DFT results

crystal; space group; functional; refractive index at long wavelengths; electronic permittivity; birefringence at long wavelengths; birefringence at 589 nm; onset of direct absorption at 1 per μm [eV]; theoretical onset above band gap [eV]
Pa(SO4)2I; No. 164; r2SCAN shifted to the HSE06 gap; 2.13; 4.52; 0.583; 0.564; 1.89; 0.17